Computed values

Crystal	Symmetry	Method	Result
LiCa3PtO6	R-3c	DFT (r2SCAN)	(V_xx − V_yy)/V_zz at the O site 0.10; magnitude of the O quadrupole coupling constant 6.39 MHz; frequency of the uppermost O NQR line 1.91 MHz
thallium dodecahydro-closo-dodecaborate	Fm-3, cubic	DFT (r2SCAN)	(V_xx − V_yy)/V_zz at the H site 0.04; magnitude of the H quadrupole coupling constant 0.135 MHz; frequency of the uppermost H NQR line 0.102 MHz
CaLaPd2Pt6B2	P6/mmm	DFT (r2SCAN)	(V_xx − V_yy)/V_zz at the B site 0.00
Ag2Sr2Ba3	C2/m, monoclinic	DFT (r2SCAN)	(V_xx − V_yy)/V_zz at the Sr site 0.05; (V_xx − V_yy)/V_zz at the Ag site 0.57